Simulation summary

compound  symmetry  functional  remark  result
enargite-type copper thiophosphate  -  PET-OMat-S (machine-learned potential)  -  unit-cell volume (Z = 2) 279.6 Å³
Ca2 Ga3 Sn1  Cm  r²SCAN  -  unit-cell volume (Z = 2) 274.6 Å³
Mg5 O6 Zn1  P-3m1  r²SCAN  -  unit-cell volume 111.9 Å³; number of atoms in the cell 12; volume per atom 9.322 Å³
Bi1 O3 Ra1  Imma  r²SCAN  -  unit-cell volume 342.2 Å³; number of atoms in the cell 20; volume per atom 17.11 Å³
samarium monotelluride  Fm-3m  PET-OMat-S (machine-learned potential)  -  unit-cell volume (Z = 4) 248.0 Å³
C₂H₂ClN₃  Pca2₁  r2SCAN+rVV10  -  unit-cell volume 372.8 Å³; number of formula units Z 4
Co1 Ge6 Ni2  I4/mmm  PBE  -  unit-cell volume 281.4 Å³; number of atoms in the cell 18; volume per atom 15.63 Å³
B1 Pd2 Sc1  P6₂22  r²SCAN  -  unit-cell volume (Z = 3) 178.4 Å³
Sc3BPb  Pm-3m  PET-OMat-S (machine-learned potential)  -  unit-cell volume 102.7 Å³; number of atoms in the cell 5
Ge2 Si1 Sn1  P3m1  PBE  -  unit-cell volume 207.3 Å³; number of atoms in the cell 8
Ga1 Hg1 I1  P3m1  r2SCAN+rVV10  -  unit-cell volume 93.54 Å³; number of atoms in the cell 3; volume per atom 31.18 Å³
Pt2 Sc1 Zn1  Fm-3m  PBE  -  unit-cell volume (16 atoms) 260.0 Å³; volume per atom 16.25 Å³
Ag2 Be1 Si1 Te4  I-4  r²SCAN  -  unit-cell volume 449.3 Å³; number of formula units Z 2
N-phase sodium niobate  -  vdW-DF-C09  -  unit-cell volume (hexagonal axes, 30 atoms) 358.5 Å³; volume per atom 11.95 Å³
Ba1 Co2 O6 Zr1  P4/mmm  SevenNet-0 (machine-learned potential)  -  unit-cell volume 113.9 Å³; number of formula units Z 1
lutetium oxyhydride  F-43m  r²SCAN  -  unit-cell volume 136.0 Å³; number of atoms in the cell 12
L12 AuCu3  Pm-3m  PET-MAD-S 1.6 (machine-learned potential)  -  unit-cell volume (Z = 1) 52.48 Å³
In1 Ir2 Sc1  P4/mmm  PBEsol  -  unit-cell volume (Z = 1) 64.87 Å³
dimanganese nitride  P6₃/mmc  optB88-vdW  -  unit-cell volume 52.61 Å³; number of atoms in the cell 6
Cu1 Pt2 Zn1  P4/mmm  OFR2  -  unit-cell volume (Z = 1) 54.64 Å³; volume per atom 13.66 Å³
Ba5SrZn2  I4/mmm  r²SCAN  -  unit-cell volume 770.8 Å³; number of atoms in the cell 16
BiSbS3  Cm  PBE+D3(BJ)  -  unit-cell volume (10 atoms) 245.4 Å³; volume per atom 24.54 Å³
ZrGeSiO6  P2  PBE  -  unit-cell volume 167.4 Å³; number of atoms in the cell 9; volume per atom 18.60 Å³
I1 La1 O3 Pb2  P2₁/m  HSE06+D3  -  unit-cell volume (Z = 4) 598.1 Å³; volume per atom 21.36 Å³
Hg1 In2 O4  Fd-3m  r2SCAN+rVV10  -  unit-cell volume 790.7 Å³; number of atoms in the cell 56
Co5 Mg1 Ti4  P4/mmm  MS1  doubtful  unit-cell volume 135.9 Å³; number of atoms in the cell 10
Cd1 Cl5 Fe1 Rb1  C2/c  r2SCAN+U+rVV10  -  unit-cell volume (Z = 4) 887.7 Å³
K1 S1 Tl1  P2₁/m  r2SCAN+rVV10  -  unit-cell volume (6 atoms) 184.0 Å³; volume per atom 30.66 Å³
Bi5 Sn3 Tb1  P3m1  r2SCAN+rVV10  -  unit-cell volume (72 atoms) 2469 Å³
Bi1 F6 Ga1  R-3  optB88-vdW  -  unit-cell volume (hexagonal axes) 344.9 Å³; number of formula units Z 3
BaCaV2O6  P-6m2  MACE-MPA-0 (machine-learned potential)  -  unit-cell volume (10 atoms) 136.1 Å³
Cd1 Cu2 O4 Zn1  I-42m  PBEsol  -  unit-cell volume 175.5 Å³; number of atoms in the cell 16